Simulation summary

With r2SCAN+U shifted to the HSE06 gap, we obtain for FrFeVF6 [Imma] a calculated onset above band gap of 0.01 eV, an onset of direct absorption at 10 per μm of 6.38 eV, a direct absorption at 589 nm of 0.00 per μm and an efficiency of an ideal solar cell 0.5 μm thick by direct absorption of 1.3 %.